Calculations on Fe2ZnSn4 (R-3m) with OFR2 (remark: not the ground state) yield a net magnetic moment per f.u. of 4.03 Bohr magnetons. With r2SCAN meta-GGA, we obtain for cubic CoNiZnSn intermetallic (#216) a magnetic moment per formula unit of 1.46 μB. With r2SCAN meta-GGA, we obtain for Cu10Cd3Zn2Sn5S20 (C2) a total spin moment of 0.00 μB per formula unit. With r2SCAN meta-GGA, we obtain for monoclinic Sr$_2$YPuO$_6$ (strontium yttrium plutonium oxide) (#14) a total magnetic moment of 0.00 μB per formula unit. Calculations on monoclinic KNaAs$_2$H$_4$ (#5) with r2SCAN+rVV10 yield a total spin moment of 0.00 μB/formula unit. With HSE06+D3, we obtain for orthorhombic YSe$_2$S (#63) a total spin moment of 0.00 μB/formula unit. Calculations on monoclinic Cr$_2$TaTe$_6$ (chromium tantalum telluride) (#12) with r2SCAN+rVV10 yield a total magnetic moment per formula unit of 5.60 μB. With r2SCAN meta-GGA, we obtain for hexagonal MoCrB$_4$ (molybdenum chromium boride) (#187) a net moment of 0.00 μB/formula unit. With r2SCAN+rVV10, we obtain for vacancy-ordered double perovskite rubidium hexabromostannate (#225) a net moment of 0.00 μB/formula unit. Calculations on tetragonal Fe$_3$CoTe$_4$ (iron cobalt telluride) (#115) with rev-vdW-DF2 (remark: another spin order may be lower) yield a net magnetic moment of 4.68 μB/formula unit. Calculations on Zr2Co3Ir (R-3m) with r2SCAN meta-GGA yield a net magnetic moment per f.u. of 3.9 Bohr magnetons. Calculations on tetragonal Sn$_5$PoTe$_4$ (#107) with r2SCAN+rVV10 yield a net moment per formula unit of 0.00 μB. With r2SCAN+rVV10, we obtain for monoclinic Na$_2$ScInS$_4$ (sodium scandium indium sulfide) (#10) a net magnetic moment of 0.00 μB per formula unit. With r2SCAN+rVV10, we obtain for chalcopyrite cadmium silicon arsenide a magnetic moment of 0.00 μB per formula unit. Calculations on hexagonal NbReS$_4$ (niobium rhenium sulfide) (#187) with DFT-LDA yield a magnetic moment of 0.00 μB per formula unit. Calculations on tetragonal CeMgBiSb (cerium magnesium bismuth antimonide) (#129) with DFT (PBE) (remark: another spin order may be lower) yield a magnetic moment of 1.43 μB/formula unit. Calculations on rhombohedral NH$_4$ClO$_3$ (#160) with r2SCAN+D4 yield a total spin moment per formula unit of 0.00 μB. With r2SCAN meta-GGA, we obtain for tetragonal CuCdF$_4$ (copper cadmium fluoride) (#140) a net moment per formula unit of 0.00 μB. Calculations on Na3SbS3 (R3c) with r2SCAN+rVV10 yield a net magnetic moment of 0.00 μB/formula unit. Calculations on ScNi6Ge6 (P6/mmm) with r2SCAN meta-GGA yield a total spin moment of 0.00 μB/formula unit. Calculations on rhombohedral Tl$_4$V$_2$O$_7$ (thallium pyrovanadate) (#166) with r2SCAN meta-GGA yield a net magnetic moment of 0.00 μB per formula unit. Calculations on trigonal Mn$_2$Ni$_3$Ga intermetallic (#164) with r2SCAN meta-GGA yield a net moment of 9.7 μB/formula unit. With r2SCAN meta-GGA, we obtain for Ag3Hg2In (P2/c) a magnetic moment of 0.00 μB/formula unit. Calculations on NaPuBr6 (R-3) with r2SCAN+rVV10 yield a net magnetic moment of 0.00 μB per formula unit.